Calculated properties

Fe1 Hf1 Nb1 Si2 (C2/m) by r2SCAN → formation energy -0.6 eV per atom
Ca1 Co2 N1 Si2 (I4/mmm) by MS-PBEl → calculated E_gap 0.0 eV
Cu5 Ni2 (R3̄m) by optPBE-vdW → density of states within about 0.2 eV of the Fermi energy 0.785 states/eV per atom, spin polarization around the Fermi energy -50.73 %, highest spin magnetic moment among all atomic sites 0.444 μ_B
Au2 Rb1 Sb2 Sc1 (P3̄m1) by r2SCAN+rVV10 → formation energy -0.7 eV per atom
Ag3Bi3TiS8 (R-3m) by r2SCAN → main component V_zz of the EFG tensor at Ti 0.18 ×10²¹ V/m², asymmetry parameter of the electric field gradient at Ti 0.00, modulus of the titanium nuclear quadrupole coupling e²Qq/h 1.08 MHz, maximum titanium nuclear quadrupole resonance (NQR) frequency 0.231 MHz
O2 S1 Sc1 Y1 (P2₁/m) by r2SCAN → distance to the convex hull 51 meV per atom, crystal binding energy relative to isolated atoms 6.73 eV per atom, crystallographic density D_x 3.95 g/cm^3
Al3 Pt4 Sc2 (Cmce) by r2SCAN → formation energy -1.2 eV per atom
La1 N4 Zn1 Zr2 (Cmcm) by HSE06 → calculated E_gap 0.0 eV
In4 La5 Y2 (P2/m) by r2SCAN → main component V_zz of the EFG tensor at Y -4.39 ×10²¹ V/m², asymmetry parameter of the electric field gradient at Y 0.36
Cr1 W8 (I4/mmm) by r2SCAN → average interband contribution to Im(ε) in the 800–2500 nm range 27
Zn3BeTe4 (I-42m), Pm on Zn's site, site 2a at 0 0 0 by r2SCAN+rVV10 with HSE06 band edges → ZPL for capture of a valence-band hole (initial charge state 0) 1.90 eV, Franck–Condon relaxation energy on hole trapping by the 0 charge state 0.32 eV, mean phonon energy of the q → q + 1 hole-capture transition with q = 0 17 meV, crossing-point barrier for nonradiative multiphonon hole capture by the center in charge state 0 1.91 eV, photoluminescence peak energy for radiative recombination of a valence-band hole with the defect in charge state 0 1.57 eV, emission bandwidth at 300 K for hole capture by a center of charge 0 0.31 eV
Ca2 Hf1 O4 (Pbca) by r2SCAN → average volume per atom 14 Å^3/atom